| Crystal | Symmetry | Case | Theory | Remark | Result |
|---|---|---|---|---|---|
| Al₆Ga₂La | P4/mmm | - | r²SCAN | - | Ga quadrupolar coupling constant CQ (absolute value) 8.33 MHz; position of the highest-frequency peak in the gallium NQR spectrum 4.16 MHz |
| amorphous Bi₀.₅₈Nb₀.₄₂O₁.₉₂ | - | - | r²SCAN+rVV10 | a learned potential made the glass | mean Z*_Bi 4.38 e; mean Z*_Nb 5.85 e; mean Z*_O -2.59 e |
| Ag₂CdSe₂SiTe₂ | C2 | p-type carriers | r²SCAN+SOC | The undoped crystal's own electrons and holes change the coefficient by 10 μV/K or more up to 10¹⁹ per cm³ at 900 K, and the second set's often at heavier doping and lower temperature too. Those values hang on the gap, and on giving electrons and holes the same relaxation time. r2SCAN usually makes a gap too narrow. HSE06 gives these bands a gap of 1.18 eV | max. power factor/τ (T = 300 K) 16 ×10¹⁰ W/(m K² s); max. power factor/τ (T = 600 K) 37 ×10¹⁰ W/(m K² s); max. power factor/τ (T = 900 K) 50 ×10¹⁰ W/(m K² s) |
| Ag₂PSe₃ | P2₁2₁2₁ | vacancy on the Se sublattice, Wyckoff position 4a at (0.24, 0.2, 0.79), chemical potentials most favourable to the defect | r²SCAN with HSE06 band edges | - | midgap formation energy 0.70 eV |